| Formula | Space group | Case | Functional | Remark | Harmonic heat capacity C$_V$ at 298 K (r2SCAN) [J/(mol K)] | lab value |
|---|---|---|---|---|---|---|
| Al$_4$H$_3$LiO$_8$ | R3m, rhombohedral | - | r2SCAN, harmonic, at constant volume | - | 221 | - |
| Be$_2$GeHf$_4$SiTe$_2$ | Pmm2, orthorhombic | element: Ge | r2SCAN+rVV10, harmonic, at constant volume | - | 216 | - |
| Cl$_3$O$_3$PSn | P$\bar{1}$, triclinic | - | r2SCAN+rVV10, harmonic, at constant volume | relaxed again to a c axis 7% shorter than its try's | 152.0 | - |
| HfTa$_2$Te$_6$ | C2/m, monoclinic | - | r2SCAN+rVV10, harmonic, at constant volume | - | 217.8 | - |
| KBaBO3 | C2/m | - | r2SCAN+rVV10, harmonic, at constant volume | - | 109.8 | - |
| Zn16Zr15TiN32 | Pm | - | r2SCAN, harmonic, at constant volume | - | 1222 | - |
| GeHf$_3$O$_8$ | I$\bar{4}$2m, tetragonal | - | r2SCAN, harmonic, at constant volume | - | 220 | - |
| BiInS$_2$ | R$\bar{3}$m, rhombohedral | - | r2SCAN, harmonic, at constant volume | - | 96.8 | - |
| C$_{16}$Hf$_7$N$_{32}$Ti | C2, monoclinic | - | r2SCAN, harmonic, at constant volume | - | 896 | - |
| Ag2GeTe3 | Imm2 | - | r2SCAN+rVV10, harmonic, at constant volume | - | 145.2 | - |
| HfNb3C4 | R-3m | - | r2SCAN, harmonic, at constant volume | - | 148.8 | - |
| Ag$_3$SiTe$_4$ | I$\bar{4}$2m, tetragonal | - | r2SCAN, harmonic, at constant volume | - | 192.0 | - |
| BCa$_3$N$_3$ | P4/mmm, tetragonal | - | r2SCAN, harmonic, at constant volume | - | 132.3 | - |
| CsIr$_2$La$_2$Si$_7$ | Cmcm, orthorhombic | - | r2SCAN, harmonic, at constant volume | - | 274 | - |
| CaO$_4$Sc$_2$ | Pnma, orthorhombic | - | r2SCAN, harmonic, at constant volume | - | 136.5 | - |
| Hf$_2$O$_6$Ti | P2$_1$/c, monoclinic | - | r2SCAN, harmonic, at constant volume | - | 167.4 | - |
| MoZn5 | P-3m1 | element: Zn | r2SCAN, harmonic, at constant volume | - | 142.2 | - |
| MgCdSi2As4 | I-4 | - | r2SCAN+rVV10, harmonic, at constant volume | - | 178.4 | - |
| AlB$_6$V$_2$ | P6/mmm, hexagonal | - | r2SCAN, harmonic, at constant volume | - | 135.0 | - |
| MoO$_3$ | I23, cubic | - | r2SCAN, harmonic, at constant volume | - | 72.0 | MoO3 (orthorhombic, Pnma): heat capacity = 75 J/(mol K) (298 K) |
| Hf$_3$OZn | Cmcm, orthorhombic | - | r2SCAN+rVV10, harmonic, at constant volume | - | 114.0 | - |
| LiSi3As3 | C2/m | element: Li | r2SCAN+rVV10, harmonic, at constant volume | - | 150.5 | - |
| LaMoN$_3$ | Pna2$_1$, orthorhombic | - | r2SCAN, harmonic, at constant volume | - | 95.0 | - |
| SrPt5 | P6/mmm | - | r2SCAN+rVV10, harmonic, at constant volume | - | 145.2 | - |